Calculated properties

Task: estimate the PET-MAD-S 1.6 (machine-learned potential) result for MgCdSe2 (space group #115).
Answer: compression modulus 48 GPa

Q: What does optB88-vdW give for LuZnSn (space group #216)?
A: The computed bandgap energy is 0.00 eV.

Task: estimate the PBE result for ThCoIn5 (space group #123).
Answer: E_form -0.21 eV/atom

Q: What does G0W0 with spin-orbit coupling give for Li6BAs3 (space group #167)?
A: The computed bandgap energy is 1.53 eV.

Task: estimate the r2SCAN+rVV10 result for NdOBr (space group #166).
Answer: density 5.77 g/cm³ and energy above the lowest-energy combination of other phases 73 meV/atom

Task: estimate the PBE result for InTe-I.
Answer: net magnetization 0.00 μB/atom

Task: estimate the r2SCAN result for DyBiOS2 (space group #129).
Answer: E_form -1.94 eV/atom

Task: estimate the PBEsol+DMFT at 1200 K, paramagnetic result for La2MgVO6 (space group P21/c) (double counting: following, kelvin: 1200).
Answer: DMFT gap in the paramagnetic phase 0.7 eV, largest long-lived local moment along one axis in paramagnetic DMFT 1.0 Bohr magnetons and maximum root-mean-square z component of the instantaneous local moment in DMFT 1.52 Bohr magnetons